Calculated properties

Compound & Symmetry & Theory & Result \\
\hline
Hf4AlSi4 & C2/m & r2SCAN & N(EF) including spin-orbit coupling 0.41 per eV per atom; SOC-corrected cohesive energy 5.90 eV/atom \\
Ca3Ga7Pt4 & C2/m & r2SCAN & N(EF) including spin-orbit coupling 0.34 per eV per atom \\
L12-ordered IrMn3 & - & r2SCAN & N(EF) including spin-orbit coupling 0.38 per eV per atom; SOC-corrected cohesive energy 4.38 eV/atom \\
Pd8Pt2Rh & C2/m & r2SCAN & N(EF) including spin-orbit coupling 1.19 per eV per atom \\
Ca2Ir3PtSi4 & P-4m2 & r2SCAN & N(EF) including spin-orbit coupling 0.48 per eV per atom; SOC-corrected cohesive energy 5.65 eV/atom \\
AmI2Se2 & P-1 & r2SCAN+rVV10 & N(EF) including spin-orbit coupling 0.29 per eV per atom \\
BaMgPt & Pnma & r2SCAN & N(EF) including spin-orbit coupling 0.35 per eV per atom \\
Ca8PdAu5 & I-4 & r2SCAN & N(EF) including spin-orbit coupling 0.47 per eV per atom \\
MnS4Sn2 & Cmmm & r2SCAN & N(EF) including spin-orbit coupling 0.45 per eV per atom \\
NiRu5Ta6 & Immm & r2SCAN & N(EF) including spin-orbit coupling 0.79 per eV per atom; SOC-corrected cohesive energy 7.00 eV/atom \\
IrPt6Rh & P4/mmm & r2SCAN & N(EF) including spin-orbit coupling 1.52 per eV per atom; SOC-corrected cohesive energy 5.28 eV/atom \\
TeTi3 & I-4 & r2SCAN & N(EF) including spin-orbit coupling 0.70 per eV per atom \\
LaPSb2 & Pm & r2SCAN+rVV10 & N(EF) including spin-orbit coupling 0.012 per eV per atom \\
HgMnTe2 & R3m & r2SCAN+rVV10 & N(EF) including spin-orbit coupling 0.39 per eV per atom \\
Au4Pd4Pt & I4/mmm & r2SCAN & N(EF) including spin-orbit coupling 0.59 per eV per atom \\
Hf3MoRu2 & P4/mmm & r2SCAN & N(EF) including spin-orbit coupling 0.64 per eV per atom \\
Ag6AuIn & P-6m2 & r2SCAN & N(EF) including spin-orbit coupling 0.23 per eV per atom \\
HfPdGa & P-62c & r2SCAN & N(EF) including spin-orbit coupling 0.34 per eV per atom \\
Pt3In2Sn2 & C2/m & r2SCAN & N(EF) including spin-orbit coupling 0.35 per eV per atom \\
AgSn2Sr3 & Pnma & r2SCAN & N(EF) including spin-orbit coupling 0.74 per eV per atom \\
Ir3Mo2Rh3 & Amm2 & r2SCAN & N(EF) including spin-orbit coupling 0.67 per eV per atom \\
Zr5GaBi3 & P63/mcm & r2SCAN & N(EF) including spin-orbit coupling 0.32 per eV per atom \\
PtZn3 & I4/mmm & r2SCAN & N(EF) including spin-orbit coupling 0.21 per eV per atom; SOC-corrected cohesive energy 2.82 eV/atom \\
CoPdTa & C2/m & r2SCAN & N(EF) including spin-orbit coupling 0.33 per eV per atom \\